Calculated properties

monoclinic B5H11 (space group P21/c, no. 14) | r2SCAN+rVV10 | density-of-states mass of conduction electrons 5.1 m₀ | electron effective density of states (Nc) at 300 K 2.9e+20 cm^-3 | energy separation between the two lowest conduction bands 0.00 eV | hole effective mass 3.4 m₀ | mdh* 3.4 m₀ | effective density of states for holes at T = 300 K 1.6e+20 cm^-3
Mg3SiPN5 (space group P21) | r2SCAN+rVV10 | net magnetic moment μ 0.00 μB per atom
orthorhombic RhS2 (space group Pnma, no. 62) | DFT-r2SCAN | density-of-states mass of conduction electrons 2.8 m₀ | electron effective density of states (Nc) at 300 K 1.2e+20 cm^-3 | energy separation between the two lowest conduction bands 0.00 eV | hole effective mass 1.5 m₀ | mdh* 3.6 m₀ | effective density of states for holes at T = 300 K 1.7e+20 cm^-3
Na3Cu3Sb2 (space group R-3m) | DFT-HSE06 | calculated electronic band gap 0.83 eV
MgGeN2 (010) [Pna21]/ZnS (110) [F-43m], lattice match 2 | r2SCAN+rVV10 | work per unit area to separate the interface into two free surfaces 0.689 J/m2 | closest atomic contact across the interface 2.09 Å | potential step due to the interface dipole -1.16 eV
triclinic AgAuHgSiSeTe3 (space group P1, no. 1) | DFT-HSE06 | calculated minimum direct band gap 0.741 eV | orientationally averaged effective hole mass (harmonic average) 0.197 m₀
trigonal ScIn2N3 (space group P3m1, no. 156), (0001) plane strained biaxially by -1% | PBEsol on HSE06 bands with spin–orbit coupling | isotropic average of the electron mobility at T = 300 K 1074 cm² V⁻¹ s⁻¹ | mean electron mobility in the plane of strain at 300 K 1155 cm² V⁻¹ s⁻¹ | electron mobility perpendicular to the strained plane at 300 K 912.0 cm² V⁻¹ s⁻¹ | Tr(μh)/3 at T = 300 K 35.30 cm² V⁻¹ s⁻¹ | average hole mobility in the strained plane at 300 K 51.05 cm² V⁻¹ s⁻¹ | hole drift mobility perpendicular to the plane of strain (T = 300 K) 3.806 cm² V⁻¹ s⁻¹
orthorhombic Nb3B4 (space group Immm, no. 71) | DFT-r2SCAN | density of states at the Fermi level 0.28 per eV per atom
cubic Cu3SbS4 (space group P-43m, no. 215), substitutional As impurity at the S site, 25% As doping | DFT-r2SCAN | N(E) within ~0.4 eV of EF 0.416 states/eV per atom
cubic Zn2PbO4 (space group Fd-3m, no. 227), lattice parameters set to Ni2PbO4 values | DFT-HSE06 | lowest optical-branch frequency at the BZ center (negative for an imaginary mode) 102.9 1/cm
monoclinic LaZrOSe2 (space group C2/m, no. 12) | DFT-HSE06 | largest sphere-integrated Zr moment magnitude 0.39 μB
rhombohedral Sc5In2 (space group R-3m, no. 166) | DFT-r2SCAN | Curie temperature (Tc) 16 K | T_MFA 19 K | Curie-Weiss temperature θCW 19 K | magnon bandwidth W 90 meV
monoclinic Cs2BaCd2Te4 (space group C2/m, no. 12), (010) slab, 7.1-Å-thick slab | DFT-HSE06 | calculated electronic band gap 1.04 eV
perovskite InCrO3, (100) slab, 5.4-Å-thick slab | HISS (remark: not the ground state) | calculated electronic band gap 2.78 eV
orthorhombic ordered Sr0.5Ca1.5Ge (space group Pmc21, no. 26), Ca antisite on the Sr site, in the growth limit that most favours this defect | r2SCAN with HSE06 band edges | formation energy E_f of the defect with charge 0 for a Fermi level at the top of the valence band -0.01 eV
γ-MoC (space group P-6m2, no. 187), (10-10) plane strained biaxially by +2% | DFT-PBEsol | mean atomic volume 10.4 Å^3/atom
half-Heusler TiIrAs, electron transport | HSE06 with spin–orbit coupling | Seebeck coefficient at 600 K and a carrier concentration of 1e+18 cm⁻³ -513 μV K⁻¹ | Seebeck coefficient at 600 K and a carrier concentration of 1e+19 cm⁻³ -328 μV K⁻¹ | Seebeck coefficient at 600 K and a carrier concentration of 1e+20 cm⁻³ -214 μV K⁻¹ | Seebeck coefficient at 600 K and a carrier concentration of 1e+21 cm⁻³ -144 μV K⁻¹
orthorhombic CuNiS2 (space group Cmc21, no. 36) | DFT-r2SCAN | worst-axis ρ0λ 752 ×10⁻¹⁶ Ω m²
tetragonal Zn3Fe2Ga4Te12 (space group I-42m, no. 121) | r2SCAN+rVV10 | mean atomic volume 29.6 Å^3/atom
tetragonal ScPd4Au3 (space group I4/mmm, no. 139) | DFT-r2SCAN | N(E) within ~0.2 eV of EF 0.282 states/eV per atom
glassy W25O75 (at.%), Cu in an interstitial position, averaged over sites | DFT-r2SCAN (remark: the same calculation in HSE06 failed its lab check; a learned potential made the glass) | (+2/+1) defect level above the top of the valence band 1.52 eV | (+1/0) defect level above the top of the valence band 2.63 eV | (0/-1) defect level above the top of the valence band 2.68 eV | (+1/-1) defect level above the top of the valence band 2.65 eV
hexagonal EuHgPb (space group P63mc, no. 186), (10-10) slab, 8.6-Å-thick slab | DFT-r2SCAN (remark: doubtful: it includes the strain energy of another functional's geometry) | surface energy 0.79 J/m2
monolayer WS2 on Nb2CS2 | r2SCAN+rVV10 | ideal work of separation (unrelaxed) 0.323 J/m2 | monolayer–substrate separation 3.26 Å | contact work function 5.78 eV | VL shift on addition of the two-dimensional layer -0.212 eV
monoclinic Sn2O3 (space group C2/m, no. 12) | r2SCAN+rVV10 | monolayer EA 3.25 eV | layer thickness between outermost atomic planes 4.95 Å | bulk layer spacing d 6.58 Å | d_min (interlayer, atom to atom) 3.24 Å
monoclinic UTeO6 (space group P21/c, no. 14) | DFT-r2SCAN | Pugh's ductility index (B/G) 0.74 | longitudinal wave velocity 4.36 km s⁻¹ | speed of sound (transverse waves) 3.02 km s⁻¹ | mean acoustic wave velocity 3.29 km s⁻¹ | TD 399 K | minimum lattice thermal conductivity 0.96 W m-1 K-1
CaRh6SbAs3 (space group P-6m2) | DFT-r2SCAN | interband contribution to ε2 at 3 eV 13 | interband contribution to ε2 at 5 eV 7.5
monoclinic HfPdAg (space group C2/m, no. 12) | DFT-r2SCAN | wavelength at the reflectance minimum 740 nm | reflectance at the local minimum of the reflection spectrum 37 %
tetragonal W2Co6AlCu3 (space group I4mm, no. 107) | PET-OMat-S (machine-learned potential) | bulk elastic modulus 183 GPa
tetragonal SiSe2 (space group I4/mcm, no. 140), Se vacancy defect, in the growth limit that most favours this defect | r2SCAN+rVV10 with HSE06 band edges | formation energy E_f of the defect with charge 0 for a Fermi level at the top of the valence band 1.65 eV | formation energy E_f of the defect with charge -1 for a Fermi level at the top of the valence band 3.98 eV | formation energy E_f of the defect with charge -2 for a Fermi level at the top of the valence band 7.05 eV
Ti2NiN (space group Cmcm) | DFT-r2SCAN | Ti 3d orbital occupancy per atom 2.7 | EF-referenced center of mass of the occupied Ti 3d partial DOS -2.52 eV | Ni 3d orbital occupancy per atom 8.8 | EF-referenced center of mass of the occupied Ni 3d partial DOS -2.01 eV | N 2p orbital occupancy per atom 4.1 | EF-referenced center of mass of the occupied N 2p partial DOS -5.39 eV
orthorhombic Sm(SeO3)Cl (space group Pnma, no. 62) | DFT-r2SCAN | √⟨u_a²⟩ of Cl at 298 K 0.137 Å | b-axis RMS displacement of Cl at 298 K 0.219 Å | root-mean-square displacement of chlorine along the c axis at 298 K 0.128 Å | √⟨u_a²⟩ of O at 298 K 0.147 Å | b-axis RMS displacement of O at 298 K 0.118 Å | root-mean-square displacement of oxygen along the c axis at 298 K 0.134 Å
Sc6In2BO (space group Fm-3m) | DFT-r2SCAN | principal component of the electric field gradient at the oxygen site 0.00 ×10²¹ V/m²